DFT results

MoTaNaO₆ (space group R3, No. 146)
functional: DFT (r2SCAN)
density ρ: 5.74 g/cm³
energy of cohesion: 6.02 eV atom⁻¹

BeLi₆Si₂ (space group P6̄m2, No. 187)
functional: DFT (r2SCAN)
density ρ: 1.47 g/cm³
decomposition energy ΔEd (compound minus competing phases): 41 meV/atom
energy of cohesion: 2.71 eV atom⁻¹
total density of states (TDOS) at EF: 0.13 per eV per atom

ZnSiN₂ (space group R3m, No. 160), ε_biax = +1.5% in the (0001) plane, all other strains zero
functional: r2SCAN+D4
computed lowest direct band-gap energy E_dir: 1.017 eV

TlAuS2 (space group P4/mbm)
functional: HSEsol
cell volume per atom: 24.3 Å3/atom

monoclinic NiNaO₂, u: 12.0, double counting: following, kelvin: 600
functional: PBEsol+DMFT at 600 K with U = 12 eV, paramagnetic
charge gap of the paramagnetic DMFT solution: 0.0 eV
maximum single-axis long-lived local moment of the paramagnetic phase from DMFT: 1.0 Bohr magnetons
maximum DMFT instantaneous local moment √⟨m_z²⟩: 1.39 Bohr magnetons

CsMgBr3 (space group P63/mmc)
functional: HSEsol
cell volume per atom: 32.3 Å3/atom

Al₂CuNi (space group P4/mmm, No. 123)
functional: DFT (PBE)
density of states N(E) averaged over approximately EF ± 0.2 eV: 0.231 states/eV per atom
average Fermi velocity: 8.682 10⁵ m/s

Na2HPO4 (space group Pmn21)
functional: DFT (PBEsol)
density ρ: 2.25 g/cm³
measured: Na2HPO4 (nahpoite, P21/m): density 2.58 g/cm³ (X-ray density from cell)